Simulation summary

PBEsol+DMFT predicts that MnRu in Pmma, no. 51 has a Sommerfeld parameter γ of 7.324 mJ/(mol K²).
PBEsol predicts that CO2 in Pna2_1, no. 33 has a min. optical phonon freq. at Γ (imag. as negative) of 265.4 1/cm, a mean coefficient of linear thermal expansion at T = 300 K of 4.917 ×10⁻⁶ K⁻¹, a Grüneisen coefficient at a temperature of 300 K of 0.803, a C_P(T = 300 K) of 34.29 J/(mol K) and an entropy S at T = 298.15 K of 22.494 J/(mol K).
r²SCAN gives Ca2CuSn2 in C2/m a convex hull distance ΔE_hull of 3 meV/atom, a cohesive energy (E_coh) of 3.51 eV per atom, a DOS at the Fermi level of 0.31 per eV per atom, an unrenormalised electronic heat capacity coefficient of 3.65 mJ/(mol K²), a crystallographic density D_x of 5.00 g/cm³ and a DFT+SOC formation energy of -0.599 eV per atom.
r²SCAN gives Sr2Ag3In6 in P-62m a convex hull distance ΔE_hull of 34 meV/atom, a cohesive energy (E_coh) of 2.76 eV per atom, a DOS at the Fermi level of 0.34 per eV per atom, an unrenormalised electronic heat capacity coefficient of 8.8 mJ/(mol K²) and a crystallographic density D_x of 6.80 g/cm³.
r²SCAN predicts that La2MnAgAs2O2 in P-4m2 has a convex hull distance ΔE_hull of 36 meV/atom, a cohesive energy (E_coh) of 5.19 eV per atom, a DOS at the Fermi level of 0.26 per eV per atom, an unrenormalised electronic heat capacity coefficient of 4.96 mJ/(mol K²) and a crystallographic density D_x of 6.59 g/cm³.
r²SCAN predicts that Ca2Ir3PdAs4 in P-4m2, no. 115 has a convex hull distance ΔE_hull of 82 meV/atom, a cohesive energy (E_coh) of 4.80 eV per atom, a DOS at the Fermi level of 0.38 per eV per atom, an unrenormalised electronic heat capacity coefficient of 8.9 mJ/(mol K²), a crystallographic density D_x of 9.61 g/cm³ and a DFT+SOC formation energy of -0.680 eV per atom.
r²SCAN+rVV10 predicts that Al2O3-ZrO2-HfO2 glass (38.9 mol% Al2O3 and 6.9 mol% HfO2, balance ZrO2) (remark: a learned potential made the glass) has a vibrational contribution to the entropy at 300 K of 1.90 k_B per atom and a zero-point energy (ZPE) of 80.2 meV/atom.
PBEsol+DMFT predicts that RuNiPt4 in Amm2 has a Sommerfeld parameter γ of 31.554 mJ/(mol K²).
PBEsol+DMFT gives Ba2Ag2TiSe4S in Cm, no. 8 (keeping the Ba2Ag2ZrSe4S lattice) a Sommerfeld parameter γ of 1.96 mJ/(mol K²).
PET-MAD, harmonic, on a structure that the potential relaxed and DFT didn't predicts that Al4O5 in P21/c has a first phononic band gap edge ratio from a machine-learned interatomic potential (upper/lower, 1 when there is no gap) of 1, a zero-point energy from a machine-learned potential of 87.0 meV/atom and a vibrational entropy at 298 K from a machine-learning potential of 108.9 J/(mol K).
PBEsol+DMFT predicts that Mo2Co3Pt in P-6m2, no. 187 has a Sommerfeld parameter γ of 41.712 mJ/(mol K²).
PBEsol+DMFT predicts that Mo3Rh in Pm-3n, no. 223 ((110) plane strained biaxially by -0.75%) has a Sommerfeld parameter γ of 12.816 mJ/(mol K²).